Calculated properties

At the DFT (r2SCAN) level, VGeSi (P3212) shows a Ge quadrupolar coupling constant C_Q (absolute value) of 27.1 MHz, a position of the highest-frequency peak in the germanium NQR spectrum of 4.47 MHz, a V_zz(Si) of -2.39 ×10²¹ V/m² and a η_Q(Si) of 0.67.

At the DFT (PBEsol) level, Y2MgSiN4 (I-42m) shows a minimum optical phonon frequency ω_min at the Γ point (imaginary modes negative) of 166.3 cm^-1, a mean electronic dielectric constant ε_∞ of 6.225, a mean long-wavelength refractive index of 2.495 and a birefringence (n_e − n_o) of 0.073.